formula	space group	case	theory	remark	result	measured
La12Co6Zn	Im-3	-	r2SCAN meta-GGA	-	mean Bader effective charge QB of La 0.82 e; mean Bader effective charge QB of Co -1.31 e; mean Bader effective charge QB of Zn -1.45 e	-
YRuSn2	Cmcm	-	r2SCAN meta-GGA	-	elastic tensor component C44 55.7 GPa; elastic tensor component C55 85.7 GPa; elastic tensor component C66 44.4 GPa	-
TiVIr2	Cmcm	-	r2SCAN meta-GGA	-	bandgap calculated with spin–orbit coupling (SOC) 0.00 eV	-
ThNi2Ge2	I4/mmm	-	r2SCAN meta-GGA	-	Fermi-level DOS including spin-orbit effects 0.50 per eV per atom	-
antifluorite Rb2Se	-	(110) face, Rb2Se termination above Rb2Se, from the bulk band edges	r²SCAN+rVV10	-	surface ionization potential 3.76 eV	-
MgNi4P2	R-3m	-	r2SCAN meta-GGA	-	L* 78; a* (CIELAB colour) -1; b* (CIELAB color) 0.00; C* (CIELAB color) 1	-
diamond (C)	-	-2.4% strain applied along the [111] axis	DFT (PBEsol)	-	lowest optical phonon frequency at Γ (imaginary shown as negative) 1313 cm^-1; average electronic part of the relative permittivity 5.776; isotropically averaged refractive index n(λ → ∞) 2.403; Δn (ne − no) -0.052	unstrained C (diamond, Fd-3m): electronic permittivity = 5.5, refractive index = 2.42 (average index); unstrained C (graphite, P63/mmc): size of the birefringence = 0.5 (single crystal)
BaRuIn3	Pm-3m	-	r2SCAN meta-GGA	-	Js 0.044 T; spin polarization P at the Fermi energy -20 %	-
BaBeTh2N4	Cmcm	-	r2SCAN meta-GGA	-	mean Bader basin volume V_Bader of Ba 24.6 Å³; mean Bader basin volume V_Bader of Be 2.0 Å³; mean Bader basin volume V_Bader of Th 19.1 Å³; mean Bader basin volume V_Bader of N 17.1 Å³	-
CsGaAsH	P3m1	-	M06	-	calculated direct gap Eg,dir 2.174 eV	-
Sn3Si6C	Cm	-	HSE06 hybrid DFT	-	atomic volume 21.7 Å³ per atom	-
β-B3Si	-	Tl_Si (site 1 of 2), substitution level 1/16	BLYP	-	net spin magnetization integrated over the cell 0.962 μ_B; maximum spin magnetic moment on a single atom 0.162 μ_B	-
CaTc2O8	P-3m1	-	vdW-DF2	doubtful	mh* (harmonic average over directions) 3.998 m0	-
Sr3Ga3N5	P-1	V_Ga (q = 0) (site 1 of 3), calculated in a cell of 44 atoms	r²SCAN+D3(BJ)	-	calculated electronic gap between occupied and empty levels 0.168 eV	-
Ba2CdTe3	Pnma	-	DD-r²SCANH with spin-orbit coupling	-	minimum direct energy gap less the fundamental gap with the dielectric-dependent hybrid DD-r²SCANH 0.00 eV	-
K3ZnNi2F9	P4/mmm	-	r²SCAN+U	-	minimum Ni–F interatomic distance 2.00 Å; minimum Zn–F interatomic distance 2.01 Å; minimum K–F interatomic distance 2.84 Å	-
chalcopyrite BeGeAs2	-	-	HSE06+D3	-	net spin moment 0.00 μB per atom	-
BaNpS3	Pnma	-	r²SCAN+rVV10	-	distance to the convex hull 0.0 meV per atom; cohesion energy 5.43 eV per atom; mass density 5.65 g/cm3; formation energy with SOC -2.153 eV per atom	-
YVO4	Cmcm	-	r2SCAN meta-GGA	-	distance to the convex hull 97 meV per atom; cohesion energy 6.56 eV per atom; mass density 3.78 g/cm3	YVO4 (zircon, I41/amd): density = 4.25 g/cm³ (calculated from X-ray cell)
ordered Hf0.5Zr0.5O2	Pmmn	shear strain of +2.25% between the [010] and [100] directions	r2SCAN meta-GGA	-	lowest optical phonon frequency at Γ (imaginary shown as negative) 28.73 cm^-1	-
Sc2VTe4	Cm	-	r²SCAN+rVV10	-	elastic tensor component C11 94.2 GPa; elastic tensor component C12 26.3 GPa; elastic tensor component C13 29.5 GPa; elastic tensor component C22 89.9 GPa; elastic tensor component C23 31.4 GPa; elastic tensor component C33 94.1 GPa	-
CaAg2HfF8	Pmmm	-	r²SCAN shifted to the HSE06 gap	-	long-wavelength index of refraction 1.59; electronic contribution to the dielectric constant 2.53; n at 589 nm 1.60; birefringence Δn at long wavelengths 0.007; refractive-index anisotropy at 589 nm 0.008; Abbe number 67	-
Hf2Ir3Al9	Cmcm	-	r2SCAN meta-GGA	-	density of states at the Fermi energy 0.089 per eV per atom	-
Cs2Pd3Se4	Fmmm	CB electrons	r²SCAN with spin–orbit coupling	The undoped crystal's own electrons and holes change the coefficient by 10 μV/K or more up to 10¹⁸ per cm³ at 900 K, and the second set's often at heavier doping and lower temperature too. Those values hang on the gap, and on giving electrons and holes the same relaxation time. r2SCAN usually makes a gap too narrow. HSE06 gives these bands a gap of 1.80 eV	Seebeck coefficient at 900 K and a carrier concentration of 1e+18 cm⁻³ -660 μV/K; Seebeck coefficient at 900 K and a carrier concentration of 1e+19 cm⁻³ -554 μV/K; Seebeck coefficient at 900 K and a carrier concentration of 1e+20 cm⁻³ -357 μV/K; Seebeck coefficient at 900 K and a carrier concentration of 1e+21 cm⁻³ -158 μV/K	-
HgZn2Te3	Cc	Zn_Hg, in the growth regime where the defect forms most readily	r²SCAN+rVV10 with HSE06 band edges	-	defect formation energy at mid-gap 0.05 eV	-
Rb5Au3O2	Pbam	-	r²SCAN+rVV10	-	elastic tensor component C44 10.0 GPa; elastic tensor component C55 9.2 GPa; elastic tensor component C66 20.0 GPa	-
Ca3Pd3Tl2Pb	Amm2	-	r2SCAN meta-GGA	-	unscreened free-electron (Drude) plasma energy 3.93 eV; lowest of the three principal unscreened plasma energies 3.69 eV; lowest bulk plasmon energy 10.25 eV; localised surface plasmon Q factor (−ε1/ε2) for 633 nm light 0.58; fraction of incident sunlight absorbed by an opaque specimen 36 %; T_vis of a 10 nm film 33 %	-
Fr4PoS	P4/mmm	-	r²SCAN+rVV10	-	me* (∥ ab) 0.27 m0; conduction-band effective mass along c 0.26 m0	-
Ti3Se4	Cmm2	-	r2SCAN meta-GGA	-	atomic volume 20.6 Å³ per atom	-
Sc5NbC4	C2/m	-	r2SCAN meta-GGA	-	E_form -0.65 eV per atom	-
SmAg2Si2	I4/mmm	-	r2SCAN meta-GGA	-	reflectivity (450 nm) 45 %; reflectivity (550 nm) 45 %; reflectivity (633 nm) 49 %; reflectivity (650 nm) 50 %	-
Ta2NbSiC4	P3m1	-	HSE06 hybrid DFT	-	E_form -0.02 eV per atom	-